Calculated properties

At the r2SCAN+U level, Li3NiCo2O6 (C2/m) shows an electron effective mass m* of 2.50 m_0.

According to DFT (r2SCAN), tetragonal IrNi₅Zn₄ (P4/mmm, no. 123) has a hyperbolic bandwidth of 0.00 eV and an average interband dielectric loss factor ε″ over the 800–2500 nm band of 45.

According to DFT-PBEsol, Li3N (P6/mmm) (remark: without LO-TO splitting) has a highest optical phonon frequency at Γ of 687 cm⁻¹.

According to hybrid DFT (HSE06), cubic MnO₆Ra₂U (Fm-3m, no. 225) has a calculated electronic band gap of 2.51 eV.